Simulation summary

| crystal | space group | functional | result |
|---|---|---|---|
| 2H-SiC | P6₃mc | r²SCAN | slope of the VB edge energy vs. temperature at room temperature in a fixed cell 0.11 meV/K; VBM ZPR (fixed lattice) 104 meV; fixed-lattice ΔE_VBM(300 K) 120 meV |
| monoclinic BeP₂ | C2/c | r²SCAN | slope of the VB edge energy vs. temperature at room temperature in a fixed cell 0.13 meV/K; VBM ZPR (fixed lattice) 50 meV; fixed-lattice ΔE_VBM(300 K) 70 meV |
| tetragonal CdIn₂Se₄ | I-42m | r²SCAN | slope of the VB edge energy vs. temperature at room temperature in a fixed cell 0.25 meV/K; VBM ZPR (fixed lattice) 34 meV; fixed-lattice ΔE_VBM(300 K) 92 meV |
| Cd2Ge2AsP3 | C2 | r²SCAN | CBM shift per unit temperature at room temperature excluding lattice expansion -0.14 meV/K; CBM ZPR (fixed lattice) -22 meV; fixed-lattice ΔE_CBM(300 K) -52 meV |
| luzonite-type In₀.₂₅Ga₀.₇₅P | P-43m | r²SCAN | slope of the VB edge energy vs. temperature at room temperature in a fixed cell 0.13 meV/K; VBM ZPR (fixed lattice) 29 meV; fixed-lattice ΔE_VBM(300 K) 54 meV |
| Zn4SeS3 | P-43m | r²SCAN | slope of the VB edge energy vs. temperature at room temperature in a fixed cell 0.15 meV/K; VBM ZPR (fixed lattice) 48 meV; fixed-lattice ΔE_VBM(300 K) 76 meV |
| cubic Zn₃BeSe₄ | P-43m | r²SCAN | slope of the VB edge energy vs. temperature at room temperature in a fixed cell 0.17 meV/K; VBM ZPR (fixed lattice) 44 meV; fixed-lattice ΔE_VBM(300 K) 78 meV |
| marcasite-type RuTe₂ | Pnnm | r²SCAN | CBM shift per unit temperature at room temperature excluding lattice expansion -0.10 meV/K; CBM ZPR (fixed lattice) -18 meV; fixed-lattice ΔE_CBM(300 K) -39 meV |